crystal; symmetry; method; remark; result
Ga2MnTi; P4/mmm, #123; DFT (r2SCAN); doubtful; unit cell volume (4 atoms) 59.21 Å³
half-Heusler titanium cobalt antimonide; F-43m, #216; rVV10; -; "unit cell volume 208.1 Å³; number of formula units Z 4; volume per atom 17.35 Å³"
In3Ni2Li3O8; F222, #22; r²SCAN+U; -; unit-cell volume (64 atoms) 663.0 Å³
A15 Cr3Ge; -; DFT (r2SCAN); -; "unit cell volume 102.2 Å³; number of formula units Z 2; volume per atom 12.78 Å³"
Mn3CdO4; I-42m, #121; r²SCAN+U; -; unit cell volume (Z = 2) 224.0 Å³
Ga2MnSc3; Cmmm, #65; DFT (r2SCAN); -; "cell volume V 227.0 Å³; number of formula units Z 2; volume per atom 18.92 Å³"
Ni4Zr3Sb4; I-42m, #121; DFT (PBE); -; "volume of the unit cell 450.6 Å³; number of atoms in the cell 22"
ordered BaO4I0.5Br1.5; C2, #5; DFT (r2SCAN); -; "unit cell volume 559.2 Å³; number of atoms in the cell 28"
Sn2ZrO6; P-31m, #162; DFT (r2SCAN); -; "conventional cell volume (9 atoms) 110.0 Å³; volume per atom 12.22 Å³"
Ga4Cu2AgIr; P3m1, #156; DFT (PBEsol); -; "unit cell volume 120.5 Å³; number of atoms in the cell 8"
Al2OsCo; P4/mmm, #123; DFT (r2SCAN); -; "conventional cell volume (Z = 1) 50.52 Å³; volume per atom 12.63 Å³"
CaMgRh2N2; P4/mmm; DFT (r2SCAN); -; "volume of the conventional unit cell 86.05 Å³; number of atoms in the cell 6"
InGa3N4; I-42m; DFT (r2SCAN); -; "cell volume V 197.1 Å³; number of atoms in the cell 16; volume per atom 12.32 Å³"
AlGa6PSb6; Imm2, #44; DFT (PBEsol); -; "volume of the conventional unit cell 761.7 Å³; number of formula units Z 2"
Sn3Ni2; P6_3/mmc, #194; MS2; -; volume of the conventional unit cell (Z = 2) 181.9 Å³
B2 MnV; -; PET-OMat-S (machine-learned potential); -; "unit-cell volume (2 atoms) 23.71 Å³; volume per atom 11.85 Å³"